Computed values

ZrTaSi<sub>2</sub> [Pmc2<sub>1</sub>] by PET-OMat-S (machine-learned potential) -> unit cell volume 131.3 Å³, number of formula units Z 2
Si2Ge [P43212] by Tersoff (force field) -> unit cell volume (Z = 4) 230.9 Å³
LiMgNiPb [F-43m] by DFT-r2SCAN -> unit cell volume 260.8 Å³, number of formula units Z 4
TaNb3CN3 [R3m] by MACE-MPA-0 (machine-learned potential) -> unit cell volume (hexagonal axes, Z = 3) 267.0 Å³, volume per atom 11.13 Å³
Lu<sub>4</sub>O<sub>5</sub> [C2/m] by DFT-r2SCAN -> unit cell volume (Z = 4) 525.2 Å³
Sr<sub>2</sub>TlIO<sub>6</sub> [R3] by DFT-PBEsol -> unit cell volume (hexagonal axes, 30 atoms) 504.9 Å³
C<sub>34</sub>H<sub>20</sub>CaO<sub>8</sub> [P-1] by r2SCAN+rVV10 -> unit cell volume 809.5 Å³, number of formula units Z 1
Mn2FeRh4Sn [Pmmn] by DFT-r2SCAN -> unit cell volume (Z = 2) 233.0 Å³